Simulation summary

Heusler YAg2In by GGA-PBEsol → conventional cell volume (16 atoms) 324.5 Å³